Computed values

DFT (r2SCAN) gives orthorhombic RbCu2CrS4 (Ama2) a S 3p orbital occupancy per atom of 4.7 and a sulfur 3p band centre (filled states only, Fermi level at zero) of -3.49 eV.

DFT (r2SCAN) predicts that orthorhombic HfZr2NiIr2Ga3 (Amm2) has an Ir 5d orbital occupancy per atom of 7.9, an iridium 5d band centre (filled states only, Fermi level at zero) of -3.24 eV, a Ga 4s orbital occupancy per atom of 1.1, a gallium 4s band centre (filled states only, Fermi level at zero) of -6.92 eV, a Ga 4p orbital occupancy per atom of 2.4 and a gallium 4p band centre (filled states only, Fermi level at zero) of -3.08 eV.

DFT (r2SCAN) gives hexagonal Th5Pb3 (P6_3/mcm) a Pb 6p orbital occupancy per atom of 2.7 and a lead 6p band centre (filled states only, Fermi level at zero) of -2.08 eV.

r2SCAN+U predicts that monoclinic LiMoP2O7 (P2_1) has a Mo 4d orbital occupancy per atom of 4.0, an occupied Mo 4d band center relative to the valence band maximum of -2.64 eV, a P 3p orbital occupancy per atom of 1.1, an occupied P 3p band center relative to the valence band maximum of -6.73 eV, an O 2p orbital occupancy per atom of 5.0 and an occupied O 2p band center relative to the valence band maximum of -4.40 eV.

DFT (r2SCAN) gives tetragonal Sr2Zn4GaSi3 (P-4m2) a Si 3p orbital occupancy per atom of 3.9 and a silicon 3p band centre (filled states only, Fermi level at zero) of -2.83 eV.

DFT (r2SCAN) gives rhombohedral Mg2Pd3Ag2 (R-3m) a Pd 4d orbital occupancy per atom of 9.6, a palladium 4d band centre (filled states only, Fermi level at zero) of -2.75 eV, an Ag 4d orbital occupancy per atom of 9.9 and a silver 4d band centre (filled states only, Fermi level at zero) of -4.62 eV.

DFT (r2SCAN) gives cubic Sc12Fe6Sb (Im-3) a Sb 5p orbital occupancy per atom of 4.1 and an antimony 5p band centre (filled states only, Fermi level at zero) of -3.52 eV.

r2SCAN+U gives monoclinic ZnVSi2O6 (C2/c) an O 2p orbital occupancy per atom of 5.2 and an occupied O 2p band center relative to the valence band maximum of -5.82 eV.

r2SCAN+rVV10 gives tetragonal KNiPS4 (P4_2/mnm) a K 3p orbital occupancy per atom of 6.0, an occupied K 3p band center relative to the valence band maximum of -13.51 eV, a Ni 3d orbital occupancy per atom of 8.8, an occupied Ni 3d band center relative to the valence band maximum of -1.09 eV, a P 3p orbital occupancy per atom of 2.8 and a S 3p orbital occupancy per atom of 4.6.

DFT (r2SCAN) gives tetragonal CrRh2Cu (P4/mmm) a Cr 3d orbital occupancy per atom of 4.9, a chromium 3d band centre (filled states only, Fermi level at zero) of -2.12 eV, a Rh 4d orbital occupancy per atom of 8.3, a rhodium 4d band centre (filled states only, Fermi level at zero) of -2.65 eV, a Cu 3d orbital occupancy per atom of 9.7 and a copper 3d band centre (filled states only, Fermi level at zero) of -2.66 eV.

DFT (r2SCAN) predicts that rhombohedral Ba2NiRhIn6 (R-3m) has a Ba 5p orbital occupancy per atom of 5.9, a barium 5p band centre (filled states only, Fermi level at zero) of -14.32 eV, a Ni 3d orbital occupancy per atom of 8.9, a nickel 3d band centre (filled states only, Fermi level at zero) of -2.24 eV, a Rh 4d orbital occupancy per atom of 8.5 and a rhodium 4d band centre (filled states only, Fermi level at zero) of -2.73 eV.

DFT (r2SCAN) gives cubic ScMgPdSn (F-43m) a Sn 5p orbital occupancy per atom of 3.6 and a tin 5p band centre (filled states only, Fermi level at zero) of -3.16 eV.

DFT (r2SCAN) gives tetragonal YGe2NbO8 (I-4m2) a Nb 4d orbital occupancy per atom of 2.4, an occupied Nb 4d band center relative to the valence band maximum of -3.59 eV, an O 2p orbital occupancy per atom of 4.9 and an occupied O 2p band center relative to the valence band maximum of -2.14 eV.

DFT (r2SCAN) predicts that tetragonal Ag4Zn2Sn (I4/mmm) has a Sn 5p orbital occupancy per atom of 3.0 and a tin 5p band centre (filled states only, Fermi level at zero) of -3.12 eV.

DFT (r2SCAN) predicts that hexagonal CaMo13P9 (P-6m2) has a Mo 4d orbital occupancy per atom of 5.4, a molybdenum 4d band centre (filled states only, Fermi level at zero) of -3.08 eV, a P 3p orbital occupancy per atom of 3.4 and a phosphorus 3p band centre (filled states only, Fermi level at zero) of -5.06 eV.

DFT (r2SCAN) predicts that tetragonal TaRu5Ga4 (P4/mmm) has a Ta 5d orbital occupancy per atom of 3.7, a tantalum 5d band centre (filled states only, Fermi level at zero) of -3.66 eV, a Ru 4d orbital occupancy per atom of 7.4, a ruthenium 4d band centre (filled states only, Fermi level at zero) of -2.37 eV, a Ga 4s orbital occupancy per atom of 1.0 and a gallium 4s band centre (filled states only, Fermi level at zero) of -7.50 eV.

DFT (r2SCAN) predicts that hexagonal Ag3Ga (P-6m2) has an Ag 4d orbital occupancy per atom of 9.8, a silver 4d band centre (filled states only, Fermi level at zero) of -4.95 eV, a Ga 4s orbital occupancy per atom of 1.3, a gallium 4s band centre (filled states only, Fermi level at zero) of -6.12 eV, a Ga 4p orbital occupancy per atom of 2.3 and a gallium 4p band centre (filled states only, Fermi level at zero) of -4.08 eV.

DFT (r2SCAN) predicts that monoclinic Y3Ir2Ge4 (C2/m) has an Y 4d orbital occupancy per atom of 2.1, an yttrium 4d band centre (filled states only, Fermi level at zero) of -2.85 eV, an Ir 5d orbital occupancy per atom of 8.1, an iridium 5d band centre (filled states only, Fermi level at zero) of -2.77 eV, a Ge 4s orbital occupancy per atom of 1.4 and a germanium 4s band centre (filled states only, Fermi level at zero) of -9.12 eV.

DFT (r2SCAN) predicts that trigonal SrBiNpO6 (P-31c) has a Bi 6s orbital occupancy per atom of 1.8, an occupied Bi 6s band center relative to the valence band maximum of -7.18 eV, a Bi 6p orbital occupancy per atom of 1.2, an occupied Bi 6p band center relative to the valence band maximum of -3.38 eV, a Np 6d orbital occupancy per atom of 1.7 and an occupied Np 6d band center relative to the valence band maximum of -3.24 eV.

DFT (r2SCAN) predicts that orthorhombic LaPtCuGa5 (Imm2) has a La 5d orbital occupancy per atom of 2.1, a lanthanum 5d band centre (filled states only, Fermi level at zero) of -2.75 eV, a La 4f orbital occupancy per atom of 0.2, a lanthanum 4f band centre (filled states only, Fermi level at zero) of -1.55 eV, a Pt 5d orbital occupancy per atom of 8.9 and a platinum 5d band centre (filled states only, Fermi level at zero) of -4.24 eV.

r2SCAN+U predicts that monoclinic Am5V2O12 (C2/m) has an Am 6d orbital occupancy per atom of 1.2, an americium 6d band centre (filled states only, Fermi level at zero) of -4.64 eV, an Am 5f orbital occupancy per atom of 6.1, an americium 5f band centre (filled states only, Fermi level at zero) of -1.06 eV, a V 3d orbital occupancy per atom of 2.9 and a vanadium 3d band centre (filled states only, Fermi level at zero) of -4.00 eV.

DFT (r2SCAN) predicts that Nb6WRh (I4/mmm) has a Nb 4d orbital occupancy per atom of 4.2, a niobium 4d band centre (filled states only, Fermi level at zero) of -2.09 eV, a W 5d orbital occupancy per atom of 5.0, a tungsten 5d band centre (filled states only, Fermi level at zero) of -2.15 eV, a Rh 4d orbital occupancy per atom of 8.1 and a rhodium 4d band centre (filled states only, Fermi level at zero) of -3.39 eV.

DFT (r2SCAN) predicts that monoclinic La3In3Ga (C2/m) has an In 5p orbital occupancy per atom of 2.1, an indium 5p band centre (filled states only, Fermi level at zero) of -1.68 eV, a Ga 4s orbital occupancy per atom of 1.1, a gallium 4s band centre (filled states only, Fermi level at zero) of -6.34 eV, a Ga 4p orbital occupancy per atom of 2.2 and a gallium 4p band centre (filled states only, Fermi level at zero) of -2.46 eV.

r2SCAN+U+rVV10 gives K3Mn2Br5Cl2 (I4/mmm) a K 3p orbital occupancy per atom of 6.0, an occupied K 3p band center relative to the valence band maximum of -12.44 eV, a Mn 3d orbital occupancy per atom of 5.2, an occupied Mn 3d band center relative to the valence band maximum of -2.88 eV, a Br 4p orbital occupancy per atom of 5.7 and an occupied Br 4p band center relative to the valence band maximum of -1.68 eV.

DFT (r2SCAN) gives tetragonal Ag2ZnBi (P4/mmm) a Bi 6p orbital occupancy per atom of 3.4 and a bismuth 6p band centre (filled states only, Fermi level at zero) of -3.27 eV.

DFT (r2SCAN) gives Ti2VNiIr2Al2 (P-4m2) an Ir 5d orbital occupancy per atom of 8.0, an occupied Ir 5d band center relative to the valence band maximum of -3.62 eV, an Al 3p orbital occupancy per atom of 2.6 and an occupied Al 3p band center relative to the valence band maximum of -3.74 eV.

r2SCAN+rVV10 predicts that monoclinic Ba4RhCu (P2/m) has a Ba 5p orbital occupancy per atom of 6.0, a barium 5p band centre (filled states only, Fermi level at zero) of -14.13 eV, a Rh 4d orbital occupancy per atom of 9.1, a rhodium 4d band centre (filled states only, Fermi level at zero) of -1.80 eV, a Cu 3d orbital occupancy per atom of 9.9 and a copper 3d band centre (filled states only, Fermi level at zero) of -3.08 eV.

DFT (r2SCAN) predicts that tetragonal Pd8Bi2As (P4/mmm) has a Pd 4d orbital occupancy per atom of 9.3, a palladium 4d band centre (filled states only, Fermi level at zero) of -3.01 eV, a Bi 6s orbital occupancy per atom of 1.7, a bismuth 6s band centre (filled states only, Fermi level at zero) of -11.43 eV, a Bi 6p orbital occupancy per atom of 3.0 and a bismuth 6p band centre (filled states only, Fermi level at zero) of -4.48 eV.

DFT (r2SCAN) predicts that orthorhombic La2Pd3Al9 (Cmcm) has a La 5d orbital occupancy per atom of 2.7, a lanthanum 5d band centre (filled states only, Fermi level at zero) of -2.78 eV, a La 4f orbital occupancy per atom of 0.1, a lanthanum 4f band centre (filled states only, Fermi level at zero) of -2.38 eV, a Pd 4d orbital occupancy per atom of 9.2 and a palladium 4d band centre (filled states only, Fermi level at zero) of -4.60 eV.

r2SCAN+U gives Ba3Fe2InO9 (P-3m1) an In 5p orbital occupancy per atom of 0.7, an indium 5p band centre (filled states only, Fermi level at zero) of -3.94 eV, an O 2p orbital occupancy per atom of 5.1 and an oxygen 2p band centre (filled states only, Fermi level at zero) of -1.96 eV.

DFT (r2SCAN) predicts that orthorhombic LaRuZn4 (Cmmm) has a Zn 3d orbital occupancy per atom of 10 and a zinc 3d band centre (filled states only, Fermi level at zero) of -7.36 eV.

r2SCAN+rVV10 predicts that monoclinic C15H18F2O4 (P2_1) has a F 2p orbital occupancy per atom of 5.3 and an occupied F 2p band center relative to the valence band maximum of -5.44 eV.